- GaSb/Cd₀.₀₆₂₅Mg₀.₉₃₇₅S₀.₅Te₀.₅ heterojunction (substrate: GaSb(110)): HSE06 + spin-orbit coupling VBO (GaSb − Cd₀.₀₆₂₅Mg₀.₉₃₇₅S₀.₅Te₀.₅) 1.698 eV, theoretical bandgap of GaSb 0.593 eV, theoretical bandgap of Cd₀.₀₆₂₅Mg₀.₉₃₇₅S₀.₅Te₀.₅ 2.668 eV
- PbTiO3/YGa0.5In0.5O3 on SrTiO3(001): a dielectric-dependent hybrid + spin-orbit coupling VBO (PbTiO₃ − YGa₀.₅In₀.₅O₃) 1.216 eV, theoretical bandgap of PbTiO₃ 2.410 eV, theoretical bandgap of YGa₀.₅In₀.₅O₃ 5.535 eV